According to r2SCAN meta-GGA, Mg8Ir2In in C2/m (remark: metallic, and in good metals electrons carry most of the heat) has a bulk/shear modulus ratio of 2.50, a longitudinal acoustic velocity of 3.81 km s⁻¹, a sound velocity vT (shear mode) of 1.95 km s⁻¹, a mean acoustic wave velocity of 2.18 km s⁻¹, a Debye temp. of 236 K and a minimum lattice thermal conductivity κ_min of 0.56 W/(m·K). At the r2SCAN meta-GGA level, the (100) orthorhombic CsRbPdSe2 surface in Imm2, no. 44 (3.8 Å thin film) shows a specific surface energy of 0.49 J/m2. According to r2SCAN meta-GGA, rhombohedral ordered InP0.25As0.25Sb0.5 in R3m, no. 160 has a lowest optical phonon frequency at Γ (imaginary shown as negative) of 30.03 cm⁻¹. According to the study of a defect (r2SCAN, along one configuration coordinate), Sn on Cu's site in Cu2HgIn2S5 in Cm has a defect emission linewidth (FWHM) at T = 300 K of 0.28 eV and a Huang–Rhys parameter S of the defect center of 12.3. At the HLE17 level, orthorhombic NaNCO in Cmcm, no. 63 shows a computed direct gap Eg,dir of 5.756 eV. According to r2SCAN+rVV10, P63/mmc BN(0001) on P-6m2 GaSe(0001), fit 2 has a work of separation W_sep of 0.290 J/m2, a minimum interfacial distance of 3.44 Å and an interface dipole potential of -0.217 eV. According to r2SCAN meta-GGA, Sc4Mo3 in Cmme has an avg. Bader vol. (Sc) of 14.4 Å³ and an avg. Bader vol. (Mo) of 27.9 Å³. According to r2SCAN+U, trigonal CoIrAsO6 in P-31c, no. 163 (evaluated at temperature T = 300 K) has a frequency at which the normalised accumulated lattice thermal conductivity reaches 50% of 68 cm⁻¹ and a frequency at which the normalised accumulated lattice thermal conductivity reaches 90% of 159 cm⁻¹. At the r2SCAN+rVV10 level, triclinic CsCe(BO3)(CO3) in P-1, no. 2 shows a formation enthalpy of -2.56 eV per atom. According to r2SCAN+SOC, conduction electrons in monoclinic BaIn2O4 in P2_1/m, no. 11 has a maximum PF/τ at 300 K of 2.4 ×10¹⁰ W/(m K² s), a maximum PF/τ at 600 K of 6.7 ×10¹⁰ W/(m K² s) and a maximum PF/τ at 900 K of 12 ×10¹⁰ W/(m K² s). At the HSE06+SOC level, conduction electrons in orthorhombic TaRhGe in Pnma, no. 62 shows a maximum PF/τ at 300 K of 1.5 ×10¹⁰ W/(m K² s), a maximum PF/τ at 600 K of 3.0 ×10¹⁰ W/(m K² s) and a maximum PF/τ at 900 K of 2.9 ×10¹⁰ W/(m K² s). According to r2SCAN meta-GGA, triclinic Bi4Ta2O11 in P-1, no. 2 (evaluated at temperature T = 300 K) has an ω at 50% κph accumulation (100 nm grains) of 44 cm⁻¹ and an ω at 90% κph accumulation (100 nm grains) of 330 cm⁻¹. At the HSE06 hybrid DFT level, GeOSe in I212121 shows a computed Eg of 2.51 eV. At the r2SCAN shifted to the HSE06 gap level, trigonal Cs3SrMg2H9 in P-3m1, no. 164 shows a direct absorption onset at α = 1 μm⁻¹ of 4.13 eV, a computed absorption onset relative to the band gap of 0.22 eV, a direct absorption onset at α = 10 μm⁻¹ of 4.78 eV, a direct-transition absorption coefficient α(589 nm) of 0.00 per μm and a photovoltaic efficiency limit of a 0.5 μm film from direct optical transitions of 0.0 %. According to r2SCAN meta-GGA, G-phase Sc6Co16Si7 has a scandium 3d density of states at the Fermi energy per eV per scandium atom of 0.56, a cobalt 3d density of states at the Fermi energy per eV per cobalt atom of 0.71 and a silicon 3p density of states at the Fermi energy per eV per silicon atom of 0.29. At the r2SCAN meta-GGA level, monoclinic CsAgIrF6 in C2, no. 5 shows a hole effective mass at 2° from the a axis of 11 mₑ.